When MgZn2Se2Te (space group Cm, no. 8) is calculated with HSE06, the volume of the unit cell is 315.4 Å³ and the number of atoms in the cell is 12. When Mn6SiB2 (space group Immm, no. 71) is calculated with r2SCAN, the unit-cell volume (36 atoms) is 376.9 Å³. When HfZrCN (space group R3m, no. 160) is calculated with OFR2, the unit cell volume (hexagonal axes) is 145.9 Å³, the number of formula units Z is 3 and the volume per atom is 12.16 Å³. When Ba2CaTi3O9 (space group Cmm2, no. 35) is calculated with PBE+U, the volume of the unit cell (Z = 2) is 387.4 Å³. When wurtzite HgS is calculated with PBEsol, the unit-cell volume (4 atoms) is 102.5 Å³. We ran PBEsol on Ba3OsRu2Rh3P6 (space group F222, no. 22) and found that its unit cell volume (Z = 4) is 1161 Å³. When Al2SiO5 (space group Cmcm) is calculated with HISS, the unit cell volume (32 atoms) is 289.5 Å³. When Li2CrO4 (space group I-42d, no. 122) is calculated with PBE, the unit cell volume is 336.8 Å³, the number of atoms in the cell is 28 and the volume per atom is 12.03 Å³. We ran r2SCAN on Cs2TlIBr2 (space group P-3m1, no. 164) and found that its conventional cell volume is 284.4 Å³ and its number of atoms in the cell is 6. We ran r2SCAN+D3(BJ) on Nb3TeSe (space group Cmcm, no. 63) and found that its cell volume V is 420.8 Å³ and its number of formula units Z is 4. We ran r2SCAN on ZnMoF6 (space group R-3, no. 148) and found that its conventional cell volume (hexagonal axes) is 313.2 Å³ and its number of atoms in the cell is 24. When NbMo (space group Pm-3m, no. 221) is calculated with PBE, the unit-cell volume (Z = 1) is 33.73 Å³. We ran PBEsol on NiSbAs (space group Pmn21, no. 31) and found that its volume of the unit cell (Z = 2) is 109.2 Å³ and its volume per atom is 18.21 Å³. We ran r2SCAN on Zr4AlN2 (space group Cmcm, no. 63) and found that its conventional cell volume is 443.5 Å³ and its number of atoms in the cell is 28. We ran r2SCAN+rVV10 on CaBi2S4 (space group R-3m) and found that its conventional cell volume (hexagonal axes) is 532.6 Å³ and its number of atoms in the cell is 21. We ran r2SCAN+rVV10 on DyCdInCl6 (space group P-31c, no. 163) and found that its unit cell volume is 538.6 Å³, its number of atoms in the cell is 18 and its volume per atom is 29.92 Å³. We ran r2SCAN+U on Fe7O9F3 (space group R3, no. 146) and found that its volume of the conventional unit cell (hexagonal axes) is 603.1 Å³ and its number of formula units Z is 3. When AgSnSb (space group F-43m, no. 216) is calculated with r2SCAN, the volume of the unit cell (Z = 4) is 315.7 Å³ and the volume per atom is 26.31 Å³. When BeZn3Se2S2 (space group Cmm2, no. 35) is calculated with PET-MAD-S 1.6 (machine-learned potential), the unit cell volume is 314.7 Å³ and the number of formula units Z is 2. We ran HSE06 on Zn2SiO4-III and found that its unit cell volume is 352.8 Å³, its number of formula units Z is 4 and its volume per atom is 12.60 Å³. When Zn7Ni (space group Fm-3m, no. 225) is calculated with PBEsol, the cell volume is 419.3 Å³ and the number of atoms in the cell is 32. When Al2B3P4Sb (space group R3m) is calculated with PBEsol, the volume of the conventional unit cell (hexagonal axes) is 487.2 Å³, the number of formula units Z is 3 and the volume per atom is 16.24 Å³. When CsNaHgO2 (space group I4mm) is calculated with AM05, the unit cell volume is 235.3 Å³ and the number of atoms in the cell is 10. We ran PBEsol0 on KO3At (space group R3c) and found that its volume of the unit cell (hexagonal axes, Z = 6) is 486.6 Å³. When HfNiAs (space group P-6m2, no. 187) is calculated with r2SCAN, the unit cell volume (Z = 1) is 46.71 Å³. When Ga2S2Te (space group I41md, no. 109) is calculated with MS1, the volume of the unit cell (20 atoms) is 533.3 Å³. When Tl2CdGeO4 (space group Pmn21, no. 31) is calculated with r2SCAN+rVV10, the cell volume V is 291.2 Å³, the number of formula units Z is 2 and the volume per atom is 18.20 Å³. We ran r2SCAN on Ba2Sb2O5 (space group Pnma, no. 62) and found that its unit cell volume (Z = 4) is 752.8 Å³. We ran HISS on AgCuSc2S4 (space group I-42m, no. 121) and found that its unit-cell volume is 361.7 Å³ and its number of atoms in the cell is 16. We ran r2SCAN on Ti3TaC4 (space group R-3m, no. 166) and found that its unit cell volume (hexagonal axes) is 249.6 Å³ and its number of formula units Z is 3. We ran r2SCAN on RuPtGa2 (space group P4/mmm, no. 123) and found that its unit cell volume is 56.14 Å³ and its number of formula units Z is 1. We ran LDA on Sc4InSeS2 (space group P2/m, no. 10) and found that its cell volume (Z = 1) is 149.2 Å³.